Computed values

(21-1) monoclinic Na₂CuV₂O₄F₆·2H₂O surface (space group P2₁/c), O₂F₂ termination above OFH, from the bulk band edges; HSE06; surface ionization energy: 8.30 eV